Calculated properties

Within PBEsol+DMFT at 600 K with a fixed double counting, Ti2VAl (space group P42/mmc) (double counting: fixed, bands: pbesol, kelvin: 600) is found to have a smaller of the magnetic-ion shares of the valence and conduction band edge states in DMFT, taken as 0 when no gap exists or a wide band sets it of 0.00 % and an electronic heat capacity coefficient by DMFT of 26.8 mJ/(mol K²). Within PBEsol+DMFT at 600 K with a fixed double counting, NiPtSn2 intermetallic (space group #164) is found to have a smaller of the magnetic-ion shares of the valence and conduction band edge states in DMFT, taken as 0 when no gap exists or a wide band sets it of 0.00 % and an electronic heat capacity coefficient by DMFT of 4.56 mJ/(mol K²). Sn7InV14Nb10H2 (space group #65) (double counting: fixed, bands: pbesol, kelvin: 600) was studied in PBEsol+DMFT at 600 K with a fixed double counting, where its smaller of the magnetic-ion shares of the valence and conduction band edge states in DMFT, taken as 0 when no gap exists or a wide band sets it equals 0.00 % and its electronic heat capacity coefficient by DMFT equals 177 mJ/(mol K²). Within PBEsol+DMFT at 600 K with a fixed double counting, the titanium iron cobalt antimonide Ti4Fe3CoSb4 (space group #215) (double counting: fixed, bands: pbesol, kelvin: 600) is found to have a smaller of the magnetic-ion shares of the valence and conduction band edge states in DMFT, taken as 0 when no gap exists or a wide band sets it of 0.00 % and an electronic heat capacity coefficient by DMFT of 102 mJ/(mol K²). Ti3TaC2 (space group R-3m) was studied in PBEsol+DMFT at 600 K with a fixed double counting, where its smaller of the magnetic-ion shares of the valence and conduction band edge states in DMFT, taken as 0 when no gap exists or a wide band sets it equals 0.00 % and its electronic heat capacity coefficient by DMFT equals 11.34 mJ/(mol K²). Within PBEsol+DMFT at 600 K with a fixed double counting, Ti9N (space group R-3m) (double counting: fixed, bands: pbesol, kelvin: 600) is found to have a smaller of the magnetic-ion shares of the valence and conduction band edge states in DMFT, taken as 0 when no gap exists or a wide band sets it of 0.00 % and an electronic heat capacity coefficient by DMFT of 33 mJ/(mol K²). Ti5Si2C3 MAX phase was studied in PBEsol+DMFT at 600 K with a fixed double counting, where its smaller of the magnetic-ion shares of the valence and conduction band edge states in DMFT, taken as 0 when no gap exists or a wide band sets it equals 0.00 % and its electronic heat capacity coefficient by DMFT equals 7 mJ/(mol K²). Within r2SCAN+DMFT at 600 K with a fixed double counting, the nickel aluminum silicide Ni4AlSi3 (space group #187) (double counting: fixed, bands: r2scan, kelvin: 600) is found to have a smaller of the magnetic-ion shares of the valence and conduction band edge states in DMFT, taken as 0 when no gap exists or a wide band sets it of 0.00 % and an electronic heat capacity coefficient by DMFT of 4.0 mJ/(mol K²). Within PBEsol+DMFT at 600 K with a fixed double counting, the zinc titanium nitride ZnTi5N6 (space group #12) is found to have a smaller of the magnetic-ion shares of the valence and conduction band edge states in DMFT, taken as 0 when no gap exists or a wide band sets it of 0.00 % and an electronic heat capacity coefficient by DMFT of 12.8 mJ/(mol K²). Within PBEsol+DMFT at 600 K with a fixed double counting, the titanium zinc nitride Ti2ZnN (space group #194) (double counting: fixed, bands: pbesol, kelvin: 600) is found to have a smaller of the magnetic-ion shares of the valence and conduction band edge states in DMFT, taken as 0 when no gap exists or a wide band sets it of 0.00 % and an electronic heat capacity coefficient by DMFT of 5.64 mJ/(mol K²). MnGa3 intermetallic (space group #136) was studied in r2SCAN+DMFT at 600 K with a fixed double counting, where its smaller of the magnetic-ion shares of the valence and conduction band edge states in DMFT, taken as 0 when no gap exists or a wide band sets it equals 0.00 % and its electronic heat capacity coefficient by DMFT equals 14.96 mJ/(mol K²). Experimentally, MnSi (P213) has a Sommerfeld coefficient of 36.8 mJ/(mol K²) (B20, polycrystal, zero field, 2-18 K fit including magnetic spin-wave term, relaxation calorimetry). Within PBEsol+DMFT at 600 K with a fixed double counting, B20 MnSi (space group P213) is found to have a smaller of the magnetic-ion shares of the valence and conduction band edge states in DMFT, taken as 0 when no gap exists or a wide band sets it of 0.00 % and an electronic heat capacity coefficient by DMFT of 13.26 mJ/(mol K²).